{"formula": "monoclinic BCeMoO6", "sg": "P21/c", "xc": "r²SCAN+U", "remark": "the magnetic order is undecided", "net magnetic moment μ [μB per atom]": 0.11}
{"formula": "monoclinic Be2F6Mg", "sg": "C2", "xc": "r2SCAN meta-GGA", "net magnetic moment μ [μB per atom]": 0.00}
{"formula": "tetragonal HgLi2O2", "sg": "I4/mmm", "xc": "r2SCAN meta-GGA", "net magnetic moment μ [μB per atom]": 0.00}
{"formula": "rhombohedral O8PaTh3", "sg": "R-3m", "xc": "r2SCAN meta-GGA", "net magnetic moment μ [μB per atom]": 0.08}
{"formula": "orthorhombic GeNNaSe", "sg": "Pca21", "xc": "r²SCAN+rVV10", "net magnetic moment μ [μB per atom]": 0.00}
{"formula": "MgCr4SiB4", "sg": "Cmmm", "xc": "r2SCAN meta-GGA", "net magnetic moment μ [μB per atom]": 0.00}
{"formula": "tetragonal FeMnNi3Pt3", "sg": "P-4m2", "xc": "vdW-DF2", "net magnetic moment μ [μB per atom]": 1.26}
{"formula": "rhombohedral HfInS2", "sg": "R-3m", "xc": "r²SCAN+rVV10", "net magnetic moment μ [μB per atom]": 0.00}
{"formula": "tetragonal BPt3Th", "sg": "P4mm", "xc": "r2SCAN meta-GGA", "net magnetic moment μ [μB per atom]": 0.00}
{"formula": "monoclinic Br4CuTi", "sg": "P21", "xc": "r²SCAN+U+rVV10", "remark": "the magnetic order is undecided", "net magnetic moment μ [μB per atom]": 0.17}
{"formula": "PdTl", "sg": "Pm-3m", "xc": "r2SCAN meta-GGA", "net magnetic moment μ [μB per atom]": 0.00}
{"formula": "cubic InLaLi2", "sg": "Fm-3m", "xc": "r2SCAN meta-GGA", "net magnetic moment μ [μB per atom]": 0.00}